BaZnTe2O7 [Ama2, no. 40] / r2SCAN shifted to the HSE06 gap / onset of direct absorption at 1 per μm: 4.07 eV / theoretical onset above band gap: 0.50 eV / onset of direct absorption at 10 per μm: 4.51 eV / direct absorption at 589 nm: 0.00 per μm / efficiency of an ideal solar cell 0.5 μm thick by direct absorption: 0.4 %
Li2TlCrF6 [C2/c, no. 15] / r2SCAN+U shifted to the HSE06 gap / onset of direct absorption at 1 per μm: 5.24 eV / theoretical onset above band gap: 0.03 eV / onset of direct absorption at 10 per μm: 6.38 eV / direct absorption at 589 nm: 0.00 per μm / efficiency of an ideal solar cell 0.5 μm thick by direct absorption: 0.0 %
CsK2CuO2 [Pnnm, no. 58] / r2SCAN shifted to the HSE06 gap / onset of direct absorption at 1 per μm: 3.38 eV / theoretical onset above band gap: 0.34 eV / onset of direct absorption at 10 per μm: 4.47 eV / direct absorption at 589 nm: 0.00 per μm / efficiency of an ideal solar cell 0.5 μm thick by direct absorption: 1.6 %
MgVF5 [C2/c, no. 15] / r2SCAN+U shifted to the HSE06 gap / onset of direct absorption at 1 per μm: 5.91 eV / theoretical onset above band gap: 2.19 eV / onset of direct absorption at 10 per μm: 7.13 eV / direct absorption at 589 nm: 0.00 per μm / efficiency of an ideal solar cell 0.5 μm thick by direct absorption: 0.1 %
K2ScGaBr6 [R-3, no. 148] / r2SCAN+rVV10 shifted to the HSE06 gap / onset of direct absorption at 1 per μm: 3.40 eV / theoretical onset above band gap: 0.00 eV / onset of direct absorption at 10 per μm: 3.57 eV / direct absorption at 589 nm: 0.00 per μm / efficiency of an ideal solar cell 0.5 μm thick by direct absorption: 1.7 %
Mg2TiO2(BO3) [Pbam, no. 55] / r2SCAN+U shifted to the HSE06 gap / onset of direct absorption at 1 per μm: 3.71 eV / theoretical onset above band gap: 0.93 eV / onset of direct absorption at 10 per μm: 4.75 eV / direct absorption at 589 nm: 0.00 per μm / efficiency of an ideal solar cell 0.5 μm thick by direct absorption: 1.3 %
Cs2Zn3PuF12 [R-3m, no. 166] / r2SCAN shifted to the HSE06 gap / onset of direct absorption at 1 per μm: 4.19 eV / theoretical onset above band gap: 1.22 eV / onset of direct absorption at 10 per μm: 5.80 eV / direct absorption at 589 nm: 0.00 per μm / efficiency of an ideal solar cell 0.5 μm thick by direct absorption: 0.4 %
Ba2MnBr6 [P21/c, no. 14] / r2SCAN+U+rVV10 shifted to the HSE06 gap / onset of direct absorption at 1 per μm: 5.06 eV / theoretical onset above band gap: 0.35 eV / onset of direct absorption at 10 per μm: 5.79 eV / direct absorption at 589 nm: 0.00 per μm / efficiency of an ideal solar cell 0.5 μm thick by direct absorption: 0.0 %
C14H18N2Ni2O14 [P-1, no. 2] / r2SCAN+U+rVV10 shifted to the HSE06 gap / onset of direct absorption at 1 per μm: 4.07 eV / theoretical onset above band gap: 0.03 eV / onset of direct absorption at 10 per μm: 4.78 eV / direct absorption at 589 nm: 0.00 per μm / efficiency of an ideal solar cell 0.5 μm thick by direct absorption: 0.0 %
WO(P2O7) [Pnma, no. 62] / r2SCAN shifted to the HSE06 gap / onset of direct absorption at 1 per μm: 3.55 eV / theoretical onset above band gap: 0.01 eV / direct absorption at 589 nm: 0.00 per μm / efficiency of an ideal solar cell 0.5 μm thick by direct absorption: 1.0 %
LiSrCuF6 [P312, no. 149] / r2SCAN shifted to the HSE06 gap / onset of direct absorption at 1 per μm: 4.57 eV / theoretical onset above band gap: 0.43 eV / onset of direct absorption at 10 per μm: 4.69 eV / direct absorption at 589 nm: 0.00 per μm / efficiency of an ideal solar cell 0.5 μm thick by direct absorption: 0.0 %
K2NaLiO2 [Ibam] / r2SCAN shifted to the HSE06 gap / onset of direct absorption at 1 per μm: 4.37 eV / theoretical onset above band gap: 0.10 eV / onset of direct absorption at 10 per μm: 5.02 eV / direct absorption at 589 nm: 0.00 per μm / efficiency of an ideal solar cell 0.5 μm thick by direct absorption: 0.0 %
L-Mg2NF / r2SCAN shifted to the HSE06 gap / onset of direct absorption at 1 per μm: 3.72 eV / theoretical onset above band gap: 0.12 eV / onset of direct absorption at 10 per μm: 4.68 eV / direct absorption at 589 nm: 0.00 per μm / efficiency of an ideal solar cell 0.5 μm thick by direct absorption: 0.5 %
NaZn(OH)3·3H2O [P-1] / r2SCAN+rVV10 shifted to the HSE06 gap / onset of direct absorption at 1 per μm: 5.73 eV / theoretical onset above band gap: 0.11 eV / onset of direct absorption at 10 per μm: 6.50 eV / direct absorption at 589 nm: 0.00 per μm / efficiency of an ideal solar cell 0.5 μm thick by direct absorption: 0.0 %
Na8CeO6 [R-3, no. 148] / r2SCAN shifted to the HSE06 gap / onset of direct absorption at 1 per μm: 4.62 eV / theoretical onset above band gap: 0.28 eV / onset of direct absorption at 10 per μm: 4.69 eV / direct absorption at 589 nm: 0.00 per μm / efficiency of an ideal solar cell 0.5 μm thick by direct absorption: 0.0 %
RbK2VF5 [Immm, no. 71] / r2SCAN+U shifted to the HSE06 gap / onset of direct absorption at 1 per μm: 4.46 eV / theoretical onset above band gap: 1.62 eV / direct absorption at 589 nm: 0.00 per μm / efficiency of an ideal solar cell 0.5 μm thick by direct absorption: 0.2 %
Ho6WO12 [R-3, no. 148] / r2SCAN shifted to the HSE06 gap (remark: 4f levels left out) / onset of direct absorption at 1 per μm: 4.51 eV / theoretical onset above band gap: 0.07 eV / onset of direct absorption at 10 per μm: 5.09 eV / direct absorption at 589 nm: 0.00 per μm / efficiency of an ideal solar cell 0.5 μm thick by direct absorption: 0.0 %
FrGdMo2O8 [P-3m1] / r2SCAN+U shifted to the HSE06 gap / onset of direct absorption at 1 per μm: 5.59 eV / theoretical onset above band gap: 0.06 eV / onset of direct absorption at 10 per μm: 5.77 eV / direct absorption at 589 nm: 0.00 per μm / efficiency of an ideal solar cell 0.5 μm thick by direct absorption: 0.0 %
Li2CuBr2Cl [Cmc21, no. 36] / r2SCAN shifted to the HSE06 gap / onset of direct absorption at 1 per μm: 4.24 eV / theoretical onset above band gap: 0.15 eV / onset of direct absorption at 10 per μm: 5.42 eV / direct absorption at 589 nm: 0.00 per μm / efficiency of an ideal solar cell 0.5 μm thick by direct absorption: 0.0 %
Pt(NH3)2(OH)2Cl2 [P21/m, no. 11] / r2SCAN+rVV10 shifted to the HSE06 gap / onset of direct absorption at 1 per μm: 4.39 eV / theoretical onset above band gap: 0.27 eV / onset of direct absorption at 10 per μm: 4.88 eV / direct absorption at 589 nm: 0.00 per μm / efficiency of an ideal solar cell 0.5 μm thick by direct absorption: 0.0 %
MgMn2(PO4)2 [C2, no. 5] / r2SCAN+U shifted to the HSE06 gap / onset of direct absorption at 1 per μm: 5.54 eV / theoretical onset above band gap: 1.36 eV / onset of direct absorption at 10 per μm: 7.15 eV / direct absorption at 589 nm: 0.00 per μm / efficiency of an ideal solar cell 0.5 μm thick by direct absorption: 0.0 %
BaLa4Si3O13 [P63, no. 173] / r2SCAN shifted to the HSE06 gap / onset of direct absorption at 1 per μm: 6.60 eV / theoretical onset above band gap: 0.14 eV / onset of direct absorption at 10 per μm: 6.97 eV / direct absorption at 589 nm: 0.00 per μm / efficiency of an ideal solar cell 0.5 μm thick by direct absorption: 0.0 %
alpha-quartz-type FePO4 [P3121] / r2SCAN+U shifted to the HSE06 gap / onset of direct absorption at 1 per μm: 4.25 eV / theoretical onset above band gap: 0.05 eV / onset of direct absorption at 10 per μm: 4.47 eV / direct absorption at 589 nm: 0.00 per μm / efficiency of an ideal solar cell 0.5 μm thick by direct absorption: 0.0 %
CsK2BS3 [Pmmn, no. 59] / r2SCAN+rVV10 shifted to the HSE06 gap / onset of direct absorption at 1 per μm: 4.18 eV / theoretical onset above band gap: 0.64 eV / onset of direct absorption at 10 per μm: 4.75 eV / direct absorption at 589 nm: 0.00 per μm / efficiency of an ideal solar cell 0.5 μm thick by direct absorption: 0.0 %